Ba2Mg3F10 in C2/m, substitutional K on the Ba site, site 4i at 0.11 0 0.72, in the growth that favours it most; r2SCAN with HSE06 band edges (remark: further charges may be stable); formation energy E_f of the defect with charge 0 for a Fermi level at the top of the valence band 0.61 eV; formation energy E_f of the defect with charge -1 for a Fermi level at the top of the valence band 3.13 eV